DFT results

[r2SCAN] GaRh2 (P6_3/mmc): EFG tensor eigenvalue V_zz for Ga = 2.68 ×10²¹ V/m², asymmetry parameter η of the Ga EFG tensor = 0.00, magnitude of the Ga quadrupole coupling constant = 11.1 MHz, max. NQR freq. (Ga) = 5.55 MHz
[r2SCAN] AuIrNb6 (Pm-3): EFG tensor eigenvalue V_zz for Nb = 8.86 ×10²¹ V/m², asymmetry parameter η of the Nb EFG tensor = 0.63, magnitude of the Nb quadrupole coupling constant = 68.5 MHz, max. NQR freq. (Nb) = 11.0 MHz, EFG tensor eigenvalue V_zz for Ir = 0.00 ×10²¹ V/m², EFG tensor eigenvalue V_zz for Au = 0.00 ×10²¹ V/m²
[r2SCAN] Ag4Al8CaSi (P4mm): EFG tensor eigenvalue V_zz for Ca = 1.58 ×10²¹ V/m², asymmetry parameter η of the Ca EFG tensor = 0.00, magnitude of the Ca quadrupole coupling constant = 1.56 MHz, max. NQR freq. (Ca) = 0.333 MHz, EFG tensor eigenvalue V_zz for Si = -1.61 ×10²¹ V/m², asymmetry parameter η of the Si EFG tensor = 0.00
[r2SCAN+U] F6FeFrNi (Imma): EFG tensor eigenvalue V_zz for Fe = 4.28 ×10²¹ V/m², asymmetry parameter η of the Fe EFG tensor = 0.09